Computed values

Compound & Space group & Method & Remark & M$_{tot}$ [μB per formula unit] \\
\hline
GdPd6Sn & Fm-3m & DFT-r2SCAN & the magnetic order is undecided & 7.14 \\